DFT results

[r2SCAN with HSE06 band edges] BeCd₃S₄ (I4̄2m), sulfur self-interstitial (Sᵢ): emission width at 300 K (electron capture at charge +1) = 0.38 eV
[r2SCAN with HSE06 band edges] Ag₂MgSSe₃Si (Cm), sulfur monovacancy (V_S): emission width at 300 K (electron capture at charge +2) = 0.41 eV
[r2SCAN with HSE06 band edges] alpha-N₄Si₃, titanium-on-silicon substitution (Ti_Si), crystallographic site 6c, frac. coords. [0.08, 0.51, 0]: emission width at 300 K (hole capture at charge -1) = 0.67 eV
[r2SCAN+rVV10 with HSE06 band edges] ZB InP, titanium-on-indium substitution (Ti_In): emission width at 300 K (hole capture at charge 0) = 0.21 eV
[r2SCAN with HSE06 band edges] BaO₁₁Ti₅ (P2₁/c), oxygen self-interstitial (Oᵢ) (remark: further charges may be stable): emission width at 300 K (hole capture at charge -2) = 0.66 eV
[r2SCAN+rVV10 with HSE06 band edges] NaSe₂Sm (R3̄m), zirconium-on-samarium substitution (Zr_Sm) (remark: further charges may be stable): emission width at 300 K (hole capture at charge 0) = 0.30 eV
[r2SCAN+rVV10 with HSE06 band edges] BiGaIn₂S₆ (P2₁/m), sulfur monovacancy (V_S), 2e site (0.01, 0.25, 0.78) (remark: further charges may be stable): emission width at 300 K (electron capture at charge +1) = 0.43 eV
[r2SCAN with HSE06 band edges] CuLaS₂ (P2₁/c), cobalt-on-copper substitution (Co_Cu): emission width at 300 K (electron capture at charge +1) = 0.31 eV
[r2SCAN with HSE06 band edges] pseudowollastonite-type BaGeO3 (C2/c), N on O's site, site 8f at 0.11 0.31 0.75 (remark: further charges may be stable): emission width at 300 K (electron capture at charge 0) = 0.67 eV
[r2SCAN with HSE06 band edges] Ag2GaBSe4 (I-4), Ga on Ag's site, site 2a at 0 0 0 (remark: further charges may be stable): emission width at 300 K (hole capture at charge +1) = 0.36 eV
[r2SCAN with HSE06 band edges] Ca3MgO4 (Cmmm), Li on Mg's site (remark: further charges may be stable): emission width at 300 K (electron capture at charge 0) = 0.64 eV
[r2SCAN with HSE06 band edges] theta-Al2O3 (C2/m), O vacancy, site 4i at 0.16 0 0.61 (remark: further charges may be stable): emission width at 300 K (hole capture at charge 0) = 0.84 eV
[r2SCAN with HSE06 band edges] Ba3SrO4 (Cmmm), N on O's site, site 4h at 0.26 0 0.5: emission width at 300 K (hole capture at charge -1) = 0.52 eV
[r2SCAN with HSE06 band edges] YWN3 (C2/c), interstitial H: emission width at 300 K (hole capture at charge 0) = 0.43 eV
[r2SCAN+rVV10 with HSE06 band edges] wurtzite TeZn (P6₃mc), tellurium on the zinc site (Te_Zn): emission width at 300 K (hole capture at charge -1) = 0.45 eV
[r2SCAN with HSE06 band edges] BaCuScS3 (Cmcm), Cu on Sc's site: emission width at 300 K (electron capture at charge -1) = 0.38 eV
[r2SCAN+rVV10 with HSE06 band edges] BeCdTe₂ (I4̄2d), cobalt-on-cadmium substitution (Co_Cd): emission width at 300 K (hole capture at charge -1) = 0.24 eV
[r2SCAN with HSE06 band edges] Ba₂O₈Sn₃ (C2/m), aluminum-on-tin substitution (Al_Sn), 2a site at (0, 0, 0): emission width at 300 K (electron capture at charge 0) = 0.71 eV
[r2SCAN+rVV10 with HSE06 band edges] ordered ZnTe₀.₂₅Se₀.₇₅ (P4̄3m), selenium on the zinc site (Se_Zn) (remark: further charges may be stable): emission width at 300 K (hole capture at charge -2) = 0.28 eV
[r2SCAN with HSE06 band edges] O₃PbTi (C2/c), nitrogen-on-oxygen substitution (N_O), at (0.1, 0.44, 0.92), Wyckoff 8f: emission width at 300 K (electron capture at charge 0) = 0.58 eV
[r2SCAN+rVV10 with HSE06 band edges] 2H-MoS₂ (P6₃/mmc), chlorine-on-sulfur substitution (Cl_S): emission width at 300 K (hole capture at charge 0) = 0.24 eV
[r2SCAN with HSE06 band edges] YCoO3 (Pnma), interstitial Co (remark: further charges may be stable): emission width at 300 K (hole capture at charge +1) = 0.39 eV
[r2SCAN with HSE06 band edges] GeO₄Sr₂ (Fddd), fluorine-on-oxygen substitution (F_O): emission width at 300 K (hole capture at charge -1) = 0.72 eV
[r2SCAN+rVV10 with HSE06 band edges] Bi₂O₂Se (C2/c), nitrogen-on-oxygen substitution (N_O) (remark: further charges may be stable): emission width at 300 K (electron capture at charge 0) = 0.39 eV